We ran r²SCANh on Ca$_{8}$Ta$_{11}$AsO$_{38}$ [P2, #3] and found that its unit cell volume (58 atoms) is 780.7 Å³.
We ran MEAM (force field) on Mn6FeNi7 [P4/mmm] and found that its unit cell volume (14 atoms) is 163.9 Å³ and its volume per atom is 11.71 Å³.
We ran GAM on B3AlNP3 [Amm2] and found that its unit cell volume (16 atoms) is 186.9 Å³.
When TaSi$_{2}$CGe$_{2}$ [Cm, #8] is calculated with PET-OMAD-S (machine-learned potential), the unit cell volume (12 atoms) is 202.2 Å³ and the volume per atom is 16.85 Å³.
We ran BLYP on tin selenohypodiphosphate (Sn$_{2}$P$_{2}$Se$_{6}$) [P2$_{1}$/c, #14] (remark: it relaxed far from the starting structure) and found that its unit cell volume (20 atoms) is 641.0 Å³ and its volume per atom is 32.05 Å³.
We ran DFT-PBEsol on rubidium arsenate (Rb$_{3}$AsO$_{4}$) [P6$_{3}$, #173] and found that its unit cell volume (Z = 2) is 417.6 Å³ and its volume per atom is 26.10 Å³.
We ran DFT (r2SCAN) on K$_{3}$Na$_{12}$I$_{5}$F$_{10}$ [P4/mmm, #123] and found that its unit cell volume is 634.5 Å³, its number of formula units Z is 1 and its volume per atom is 21.15 Å³.
We ran DFT (r2SCAN) on In$_{5}$AlN$_{4}$As$_{2}$ [P3m1, #156] and found that its unit cell volume is 221.1 Å³ and its number of formula units Z is 1.
When AlB$_{5}$N$_{4}$Sb$_{2}$ [Cm, #8] is calculated with DFT (LDA), the unit cell volume (Z = 2) is 323.1 Å³ and the volume per atom is 13.46 Å³.
When CuPd$_{3}$O$_{6}$ [Cmmm, #65] is calculated with r²SCAN+U, the unit cell volume is 218.6 Å³ and the number of atoms in the cell is 20.
We ran DFT-PBE on ZrB2 [Cmmm] and found that its unit cell volume (Z = 2) is 61.45 Å³.
When PtPd2Cd [Cmmm] is calculated with hybrid DFT (HSE06), the unit cell volume (Z = 2) is 127.6 Å³ and the volume per atom is 15.95 Å³.
When TiNbO$_{4}$ [P$\bar{4}$m2, #115] is calculated with DFT-PBE, the unit cell volume (Z = 1) is 63.33 Å³.
We ran DFT-PBEsol on TaCoRu [Imma] and found that its unit cell volume is 164.0 Å³ and its number of formula units Z is 4.
When AuO$_{4}$I [I$\bar{4}$2m, #121] is calculated with revPBE+D3(BJ), the unit cell volume is 199.2 Å³ and the number of atoms in the cell is 12.
We ran vdW-DF on MgTaOs$_{2}$ [P4/mmm, #123] and found that its unit cell volume is 65.05 Å³, its number of formula units Z is 1 and its volume per atom is 16.26 Å³.